{"formula": "B1 N1 Sn2 Ti4", "sg": "P-3m1, No. 164", "xc": "r2SCAN", "distance to the convex hull [meV/atom]": 70, "atomisation energy per atom [eV atom⁻¹]": 5.39, "DOS at the Fermi level [per eV per atom]": 0.44, "bare electronic specific heat coefficient γ [mJ/(mol K²)]": 8.32, "calculated density [g/cc]": 6.21, "E_form (SOC) [eV atom⁻¹]": -0.860}
{"formula": "C2 Hf3 In2 V1", "sg": "P3m1, No. 156", "xc": "r2SCAN", "distance to the convex hull [meV/atom]": 45, "atomisation energy per atom [eV atom⁻¹]": 6.16, "DOS at the Fermi level [per eV per atom]": 0.33, "bare electronic specific heat coefficient γ [mJ/(mol K²)]": 6.24, "calculated density [g/cc]": 10.47, "E_form (SOC) [eV atom⁻¹]": -0.687}
{"formula": "Hf2ZrNi2Rh2As4", "sg": "Pm", "xc": "r2SCAN", "distance to the convex hull [meV/atom]": 73, "atomisation energy per atom [eV atom⁻¹]": 5.41, "DOS at the Fermi level [per eV per atom]": 0.64, "bare electronic specific heat coefficient γ [mJ/(mol K²)]": 16.5, "calculated density [g/cc]": 9.74, "E_form (SOC) [eV atom⁻¹]": -0.856}
{"formula": "Rb1 Te2 Y1", "sg": "P63/mmc, No. 194", "xc": "r²SCAN+rVV10", "constant-volume heat capacity at 50 K [J/(mol K)]": 54.8, "constant-volume heat capacity at 100 K [J/(mol K)]": 83.6, "constant-volume heat capacity at 200 K [J/(mol K)]": 95.2, "constant-volume heat capacity at 298 K [J/(mol K)]": 97.6, "constant-volume heat capacity at 600 K [J/(mol K)]": 99.2, "constant-volume heat capacity at 1000 K [J/(mol K)]": 99.6}
{"formula": "O1 Rh1 Sc3", "sg": "Cmcm, No. 63", "xc": "r²SCAN, quasi-harmonic to first order, at constant pressure, with the electrons' part, if any", "r2SCAN-calculated heat capacity Cp at room temperature [J/(mol K)]": 118.5}
{"formula": "Co2 Te3 Ti1", "sg": "P21/m, No. 11", "xc": "r²SCAN+rVV10", "distance to the convex hull [meV/atom]": 71, "atomisation energy per atom [eV atom⁻¹]": 4.13, "DOS at the Fermi level [per eV per atom]": 0.35, "bare electronic specific heat coefficient γ [mJ/(mol K²)]": 5.04, "calculated density [g/cc]": 6.55, "E_form (SOC) [eV atom⁻¹]": -0.386}
{"formula": "C1 Hf2 Si1", "sg": "P63/mmc, No. 194", "xc": "r²SCAN, harmonic, at constant volume", "C_v (r2SCAN, harmonic, T = 298 K) [J/(mol K)]": 83.2}
{"formula": "Mn2 Pd1 Rh9", "sg": "P4/mmm, No. 123", "xc": "r2SCAN", "distance to the convex hull [meV/atom]": 66, "atomisation energy per atom [eV atom⁻¹]": 5.08, "DOS at the Fermi level [per eV per atom]": 1.20, "bare electronic specific heat coefficient γ [mJ/(mol K²)]": 33.8, "calculated density [g/cc]": 11.44}